First-principles data

Within r2SCAN+rVV10, RuK$_2$Br$_2$Cl$_4$ (Fmmm, No. 69) is found to have a nearest neighbours (Ru–Cl) of 2.29 Å, a nearest neighbours (Ru–Br) of 2.50 Å and a nearest neighbours (K–Br) of 3.43 Å. Zn$_4$MgLa$_2$Si$_3$ (P$\bar{4}$m2, No. 115) was studied in r2SCAN, where its wavelength (dip in reflectance) equals 650 nm and its reflectance (dip in reflectance) equals 50 %. V$_2$MnBaO$_8$ (C2/m, No. 12) was studied in r2SCAN+U and HSE06, where its electronic permittivity equals 4.23, its ionic permittivity equals 7.83, its refractive index equals 2.06, its birefringence equals 0.191, its reflectance below the gap equals 0.119 and its electronic polarisability equals 21.6 Å³ per formula unit. the MgF$_2$(100)/Co(0001) interface was studied in r2SCAN+rVV10, where its spacing equals 2.20 Å.